When Zn2Hg3SeTe4 (Imm2) is calculated with Stillinger-Weber (force field), the volume of the unit cell (20 atoms) is 607.1 Å³. We ran GGA-PBEsol on orthorhombic Al2N4ScY (Pmm2) and found that its volume of the unit cell is 85.31 Å³ and its number of formula units Z is 1.